[measured] LaCu2Si2 (I4/mmm, ThCr2Si2 type, approximate): Sommerfeld coefficient = 4 mJ/(mol K²)
[measured] LaPt: Sommerfeld coefficient = 6 mJ/(mol K²)
[measured] Nb0.9575Ta0.0425: Sommerfeld coefficient = 8.01 mJ/(mol K²)
[measured] Zn (P63/mmc, A3): Sommerfeld coefficient = 0.66 mJ/(mol K²)
[measured] CePd2Si2: Sommerfeld coefficient = 131 mJ/(mol K²)
[measured] Tl (low-temperature linear term, rough value): Sommerfeld coefficient = 1.46 mJ/(mol K²)
[measured] CeMg: Sommerfeld coefficient = 35 mJ/(mol K²)
[measured] SmCr2Al20 (Fd-3m, CeCr2Al20 type, heavy-fermion ordered state, below transition): Sommerfeld coefficient = 1000 mJ/(mol K²)
[measured] UCuSn (P63/mmc, CaIn2 type, low-temperature C/T, lowest T or extrapolated to 0 K): Sommerfeld coefficient = 53.1 mJ/(mol K²)
[measured] YbAs (low carrier concentration): Sommerfeld coefficient = 270 mJ/(mol K²)
[measured] Mg (1.8 to 4.2 K): Sommerfeld coefficient = 1.36 mJ/(mol K²)
[measured] NbB: Sommerfeld coefficient = 1.55 mJ/(mol K²)
[measured] Cu0.725Ti0.275 (amorphous, melt-spun ribbon): Sommerfeld coefficient = 2.95 mJ/(mol K²)
[measured] CePd2Al (Pnma, polycrystal, YPd2Si type): Sommerfeld coefficient = 110 mJ/(mol K²)
[measured] LaIrSi3: Sommerfeld coefficient = 4.5 mJ/(mol K²)
[measured] CeSi1.85 (I41/amd, α-ThSi2 type, low-temperature value, spin-fluctuation fit): Sommerfeld coefficient = 269 mJ/(mol K²)